Simulation summary

We ran r2SCAN on ZnBeSiO4 (space group I-4) and found that its shear modulus of elasticity is 72 GPa and its Young's modulus is 183 GPa.
We ran r2SCAN+rVV10 on C18H20O8P2Pb (space group C2) and found that its shear modulus of elasticity is 10.0 GPa, its Young's modulus is 25.9 GPa, its Poisson's ratio is 0.30, its density is 2.22 g/cm3, its bulk modulus is 19.2 GPa and its universal anisotropic index is 3.3.
We ran r2SCAN on CaAg4Zn8 (space group I4/mmm) and found that its shear modulus of elasticity is 23.6 GPa, its Young's modulus is 64.6 GPa, its Poisson's ratio is 0.37, its density is 7.51 g/cm3, its bulk modulus is 83.0 GPa and its universal anisotropic index is 1.2.
We ran r2SCAN on KAsF6 (space group R-3) and found that its shear modulus of elasticity is 11 GPa and its Young's modulus is 28 GPa.
We ran r2SCAN on Mg2WO5 (space group Cmcm) and found that its shear modulus of elasticity is 62.7 GPa, its Young's modulus is 163 GPa, its Poisson's ratio is 0.30, its density is 5.42 g/cm3, its bulk modulus is 124 GPa and its universal anisotropic index is 1.2. In the lab, Mg2WO5 (monoclinic) shows a density of 5.6 g/cm³.
When LaInTeO6 (space group P-31c) is calculated with r2SCAN, the shear modulus of elasticity is 53.6 GPa, the Young's modulus is 142 GPa, the Poisson's ratio is 0.32, the density is 6.11 g/cm3, the bulk modulus is 127 GPa and the universal anisotropic index is 0.74.
When BaW4N6 (space group Pmm2) is calculated with r2SCAN+rVV10, the shear modulus of elasticity is 83 GPa and the Young's modulus is 222 GPa.
We ran r2SCAN+U on ZnFeIn2Ga2O7N (space group P3m1) and found that its shear modulus of elasticity is 67 GPa and its Young's modulus is 180 GPa.